Calculated properties

Al₂GeTe₄ (space group I4̄, No. 82) / HSE06 / electronic permittivity: 8.82 / refractive index: 2.97 / birefringence: 0.262 / reflectance below the gap: 0.246 / electronic polarisability: 40.2 Å³ per formula unit
InAlS3 (space group Cmc21) / HSE06 / electronic permittivity: 5.29 / refractive index: 2.30 / birefringence: 0.228 / reflectance below the gap: 0.155 / electronic polarisability: 15.6 Å³ per formula unit
AgBi₂NbO₆ (space group P2₁/c, No. 14) / HSE06 / electronic permittivity: 5.73 / refractive index: 2.39 / birefringence: 0.118 / reflectance below the gap: 0.169 / electronic polarisability: 21.5 Å³ per formula unit
CaP₆N₁₂H₄ (space group Cmce, No. 64) / r²SCAN / electronic permittivity: 3.70 / ionic permittivity: 4.57 / refractive index: 1.92 / birefringence: 0.070 / reflectance below the gap: 0.100 / electronic polarisability: 26.7 Å³ per formula unit